Calculated properties

Formula & Symmetry & System & Method & Result \\
\hline
HgZn₂Se₃ & No. 9 & neutral missing Hg atom (VHg), in the mercury-rich limit & r2SCAN+rVV10 & formation energy before relaxation 2.83 eV; ΔM_net 0.0 μ_B \\
Ca₂CuFeO₃S & No. 129 & neutral missing S atom (VS), in the sulfur-rich limit & r2SCAN & formation energy before relaxation 3.39 eV; ΔM_net 0.0 μ_B \\
wolframite-type GaTaO₄ & No. 13 & neutral missing Ta atom (VTa), in the tantalum-rich limit & r2SCAN & formation energy before relaxation 18.91 eV; ΔM_net 1 μ_B \\
Ruddlesden-Popper Ca₃Ru₂O₇ & - & neutral missing Ru atom (VRu), in the ruthenium-rich limit & r2SCAN & formation energy before relaxation 5.25 eV; ΔM_net 2 μ_B \\
GdCuO2 & P63/mmc & neutral Cu vacancy, Cu-rich & r2SCAN & formation energy before relaxation 2.30 eV \\
Mn7C3 & Pnma & neutral C vacancy, site 8d at 0.05 0.03 0.86, C-rich & r2SCAN & formation energy before relaxation 0.65 eV; ΔM_net 0.3 μ_B \\
beta-GaAlO₃ & - & neutral missing Al atom (VAl), in the aluminum-rich limit & r2SCAN & formation energy before relaxation 14.44 eV; ΔM_net 3 μ_B \\
SrCu2O3 & Cmmm & neutral O vacancy, site 4j at 0 0.17 0.5, O-rich & r2SCAN & formation energy before relaxation 3.08 eV; ΔM_net 0.0 μ_B \\